Q: What does HISS give for Co2PtNi in #139 (-1% equibiaxial strain in (100))?
A: The D(E) averaged from about 0.2 eV below to about 0.2 eV above EF is 0.416 states/eV per atom, the spin polarization around the Fermi energy is -54.94 %, the largest local spin magnetic moment μ_spin is 2.459 Bohr magnetons, the strain energy Es is 1.179 meV/atom and the average in-plane normal stress (+ tensile, − compressive) is -1.315 GPa.

Q: What does DFT (r2SCAN) give for CaRu2Sb2 in I4/mmm?
A: The maximum ρλ over the transport axes is 26.5 ×10⁻¹⁶ Ω m².

Q: What does hybrid DFT (HSE06) give for antisite In on the Ba sublattice in BaIn2O4 in #14 (atomic position 4e: 0.25, 0.74, 0.31)?
A: The (+1/0) CTL above the VBM is 2.78 eV and the (+1/0) CTL below the CBM is 0.00 eV.

Task: estimate the DFT (r2SCAN) result for MgZnO2 in #33.
Answer: enthalpy of formation -2.25 eV/atom

Task: estimate the DFT (PBEsol) result for InGa2Al3As6 in #156 (remark: doubtful: the gap is so narrow that the bands may be inverted).
Answer: electron effective mass m* 0.05 m_e

Q: What does r2SCAN+rVV10 give for Fm-3m SrF2(111) on R-3m Sb2Te3(0001)?
A: The work of separation is 0.245 J/m², the shortest interatomic distance across the interface is 3.64 Å and the interface dipole is 0.000658 eV.

Task: estimate the r2SCAN+U result for NiFeO3 in R3.
Answer: energy above the convex hull 93 meV/atom and mass density 5.57 g cm⁻³

Q: What does r2SCAN+rVV10 give for GdHBrF in #166?
A: The basal-plane hole effective mass is 2.4 m_e and the hole mass parallel to the c-axis is 1.4 m_e.

Task: estimate the hybrid DFT (HSE06) result for the (110) face of Aurivillius-phase SrBi2Nb2O9 in #36 (O-terminated, with O, Bi and NbO beneath, from the bulk band edges).
Answer: conduction band minimum below the vacuum level 3.72 eV

Q: What does DFT (PBEsol) give for a neutral Co vacancy (site 3 of 3) in Co5Ge in Cmmm (36-atom cell)?
A: The D(E) averaged from about 0.4 eV below to about 0.4 eV above EF is 1.262 states/eV per atom, the spin polarization around the Fermi energy is -47.38 %, the total spin magnetic moment of the cell is 36.66 Bohr magnetons and the largest local spin magnetic moment μ_spin is 1.539 Bohr magnetons.

Q: What does DFT (r2SCAN) give for Na2HfSe3 in C2/m?
A: The energy separation ΔE to the next valence band is 0.00 eV.

Task: estimate the DFT (r2SCAN) result for the (0001) face of η-Ti3N2.
Answer: electron work function 4.80 eV